Simulation summary

Formula; Symmetry; System; Functional; Result
Y3Mg4Ni4; Immm; -; DFT-r2SCAN; "energy above the convex hull 85 meV per atom; atomization energy per atom 3.62 eV/atom; density of states at the Fermi level 0.64 per eV per atom; γ_band 16.5 mJ/(mol K²); mass per unit volume 4.67 g/cm³"
Pd6InSb; P4/mmm; -; DFT-r2SCAN; "energy above the convex hull 4 meV per atom; atomization energy per atom 4.15 eV/atom; density of states at the Fermi level 0.16 per eV per atom; γ_band 3.04 mJ/(mol K²); mass per unit volume 11.3 g/cm³; SOC-corrected formation energy -0.456 eV/atom"
CaGe; Cmcm, orthorhombic; -; DFT-r2SCAN; "energy above the convex hull 17 meV per atom; atomization energy per atom 3.72 eV/atom; density of states at the Fermi level 0.39 per eV per atom; γ_band 1.84 mJ/(mol K²); mass per unit volume 3.79 g/cm³"
EuVSi₂O₇; C2, monoclinic; -; r2SCAN+U; "energy above the convex hull 63 meV per atom; density of states at the Fermi level 0.25 per eV per atom; γ_band 6.6 mJ/(mol K²); mass per unit volume 4.78 g/cm³"
La₃Cu₂Ga; Cmmm, orthorhombic; -; DFT-r2SCAN; "energy above the convex hull 77 meV per atom; atomization energy per atom 4.01 eV/atom; density of states at the Fermi level 0.85 per eV per atom; γ_band 12.06 mJ/(mol K²); mass per unit volume 6.76 g/cm³"
CrCo3Ni; Cm; -; PBEsol+DMFT; electronic specific heat coefficient C_el/T 59.20 mJ/(mol K²)
Li₃Sr₃Ni₄N₄; Immm, orthorhombic; -; DFT-r2SCAN; "energy above the convex hull 0.0 meV per atom; atomization energy per atom 3.99 eV/atom; density of states at the Fermi level 0.42 per eV per atom; γ_band 13.9 mJ/(mol K²); mass per unit volume 4.08 g/cm³"
CuRhSe₄; P2/m, monoclinic; -; DFT-r2SCAN; "energy above the convex hull 7 meV per atom; atomization energy per atom 3.58 eV/atom; density of states at the Fermi level 0.11 per eV per atom; γ_band 1.56 mJ/(mol K²); mass per unit volume 6.46 g/cm³"
AmTaN₃; Pnma, orthorhombic; -; DFT-r2SCAN; "energy above the convex hull 88 meV per atom; atomization energy per atom 6.10 eV/atom; density of states at the Fermi level 0.47 per eV per atom; γ_band 5.60 mJ/(mol K²); mass per unit volume 12.31 g/cm³; SOC-corrected formation energy -1.229 eV/atom"
ZrTiAl; P6₃/mmc, hexagonal; -; PBEsol+DMFT at 600 K with a fixed double counting; "magnetic-ion contribution to the states at the poorer edge of the DMFT gap (0 if there is no gap or a wide band sets it) 0.00 %; electronic heat capacity coefficient by DMFT 8.37 mJ/(mol K²)"
CoNiZn2; P4/mmm; -; PBEsol+DMFT; electronic specific heat coefficient C_el/T 6.592 mJ/(mol K²)
NiSbSe; Pmn21; on the lattice of CuSbSe; PBEsol+DMFT; electronic specific heat coefficient C_el/T 7.035 mJ/(mol K²)